Compound, Space group, Case, Method, Remark, Result
Sn3TeSe3, "P21/m, no. 11", -, DFT-HSE06, -, theoretical SOC-corrected band gap 0.00 eV
ZnSnF4, C2/c, -, DFT-r2SCAN, -, hole eff. mass (20° from [101]) 1.7 m_0; effective mass of holes in the b direction 1.8 m_0; hole eff. mass (4° from [10−1]) 7.1 m_0
Y3Au3Bi4, "I-43d, no. 220", H_i, DD-RSH-CAM, further charges may be stable, (-1/+1) charge transition level above the VBM 0.51 eV; (-1/+1) charge transition level below the CBM 0.09 eV
MgIn2HfO6, "R3, no. 146", -, DFT-r2SCAN, -, bulk modulus B0 167 GPa
MgSiAsP, "Cc, no. 9", -, DFT-r2SCAN, -, mean static relative permittivity εs 10.5; mean energy ⟨ħω⟩ of the polar phonon modes 49 meV; average phonon energy ⟨ħω⟩ 32 meV
Mo2B3, "Imm2, no. 44", -, r2SCAN-L, -, atomic volume 9.8 Å³ per atom
Sn3NbN, "Pm-3m, no. 221", -, DFT-PBEsol, -, bulk modulus B0 108 GPa
CaNiGe, "P4/nmm, no. 129", -, DFT-r2SCAN, -, lowest optical phonon frequency at Γ (imaginary shown as negative) 74.96 cm-1